Simulation summary

compound, space group, case, functional, remark, result
Zn2Mg3S4Se, #160, -, DFT (PBEsol), -, harmonic mean of the directional hole effective masses 0.621 m_0
NaBaLaBr6, P3, "+1% biaxial strain in the (0001) plane, other dimensions held", TASK, doubtful, harmonic mean of the directional hole effective masses 2.102 m_0
BaPb2Br5Cl, #8, -, DFT (PBEsol), doubtful, harmonic mean of the directional hole effective masses 2.631 m_0
magnesium mercury sulfide MgHgS2, #122, -, PBEsol+D3, -, harmonic mean of the directional hole effective masses 0.481 m_0
Ga2IBr, #12, -, DFT-LDA, doubtful: the gap is so narrow that the bands may be inverted, harmonic mean of the directional hole effective masses 0.091 m_0
magnesium tin zinc oxide MgSn3Zn2O6, #35, -, SG4, -, harmonic mean of the directional hole effective masses 0.712 m_0
Al2SSe2, #109, -, DFT (PBEsol), -, harmonic mean of the directional hole effective masses 0.478 m_0; median of the optical transition energies 5.925 eV
barium strontium aluminum oxide BaSrAl4O8, #1, -, DFT (PBEsol), doubtful, harmonic mean of the directional hole effective masses 8.946 m_0
Zn7Se6Te, #160, -, DFT (r2SCAN), -, harmonic mean of the directional hole effective masses 0.329 m_0
Ga4TeSeS2, P3m1, 3 + 3 superlattice, optPBE-vdW, doubtful: the gap is so narrow that the bands may be inverted, harmonic mean of the directional hole effective masses 0.274 m_0
silver radium rhenium oxide AgRa2ReO6, #225, -, DFT (PBEsol), doubtful, harmonic mean of the directional hole effective masses 0.644 m_0
Rb2Mg2SbBi, #99, -, optPBE-vdW, -, harmonic mean of the directional hole effective masses 0.469 m_0
In2Al3As4Sb, #44, -, DFT (r2SCAN), -, harmonic mean of the directional hole effective masses 0.187 m_0